At the r²SCAN+U level, a neutral Ni vacancy in MgNi4O8 in R-3m shows a change of the net moment by a vacancy of 0.00 μB.

According to r2SCAN, a neutral vacancy on the calcium sublattice (V_Ca) in CaCe2PN5 in I4/mcm has a change of the net moment by a vacancy of 0.00 μB.